Simulation summary

* tetragonal thallium monoselenide, at 300 K: r2SCAN+rVV10 median group velocity of heat-carrying phonons along the direction of lowest thermal conductivity 0.68 km s⁻¹, κ-weighted median phonon lifetime for transport along the least conductive direction 4.7 ps
* Ca₄AgSnN₂ [Amm2, no. 38]: r2SCAN elastic constant C11 122 GPa, elastic constant C12 20.8 GPa, elastic constant C13 31.7 GPa, elastic constant C22 111 GPa, elastic constant C23 28.6 GPa, elastic constant C33 78.5 GPa
* C12H12Br4CuN2 [P-1]: r2SCAN+rVV10 elastic constant C24 2.1 GPa, elastic constant C25 -0.8 GPa, elastic constant C26 0.5 GPa, elastic constant C34 -5.6 GPa, elastic constant C35 2.4 GPa, elastic constant C36 -3.0 GPa
* Li₇MgCd₄AlGe₃O₁₆ [P1, no. 1], Hᵢ center: the study of a defect in DD-RSH-CAM (with r2SCAN's lattice and size correction) EC − ED (DD-RSH-CAM) 0.38 eV, defect acceptor level above the VBM (DD-RSH-CAM) 5.10 eV, DD-RSH-CAM depth of the defect's deepest level from the nearer band edge 0.38 eV, DD-RSH-CAM defect formation energy of the +1 hydrogen interstitial at the valence band edge (relative to gaseous H₂) -3.41 eV
* La₂SnO [P4/nmm, no. 129]: PBEsol N(E) within ~0.2 eV of EF 0.271 states/eV per atom
* CrSnS₃ [R3̄, no. 148]: r2SCAN+rVV10 (remark: without LO-TO splitting) highest-frequency Γ mode without LO–TO splitting 360 cm-1
* Si₀.₆₄Mg₀.₂₉B₀.₀₇O₁.₆₈ glass: r2SCAN (remark: a learned potential made the glass) zero-frequency dielectric constant 5.752
* zinc-blende cobalt mononitride, (3 3 1) face, outermost layer Co, subsurface N: r2SCAN work function 4.85 eV
* Er₆CoBr₁₀ [P1̄, no. 2]: r2SCAN+rVV10 per-axis rms displacement of Er atoms from equilibrium at 298 K 0.104 Å, per-axis rms displacement of Co atoms from equilibrium at 298 K 0.090 Å, per-axis rms displacement of Br atoms from equilibrium at 298 K 0.136 Å
* ScMgHfFe [P4mm, no. 99]: r2SCAN + SOC magneto-crystalline anisotropy energy density K_MCA -0.37 MJ/m³, spin magnetization μ₀M 0.14 T
* SrPd₃Al₂ [P6/mmm, no. 191], (101̄1) face, outermost layer a half-occupied layer of Pd, subsurface Al: r2SCAN work function 3.94 eV
* V₃Mn₄Ga [R3̄m, no. 166]: r2SCAN mass density 6.76 g/cm3, ΔE vs. competing phases -11 meV per atom, cohesive energy 4.00 eV per atom, total DOS at the Fermi energy 0.49 per eV per atom